Calculated properties

Compound  Space group  Functional  in-plane strain for the best simple symmetry-conserving match to (111)-oriented GaAs [%]
Mn2BiP  P6_3/mmc, hexagonal  r²SCAN  4.3